Formula	Space group	Case	Theory	Remark	Result
B-niobia	-	Ge_Nb	HSE06 hybrid DFT	-	Ec − ε(0/+) 3.47 eV; Ec − ε(-/0) 2.66 eV
rock-salt SrO	Fm-3m	Cl on O's site	r2SCAN with HSE06 band edges	further charges may be stable	Ec − ε(0/+) 0.02 eV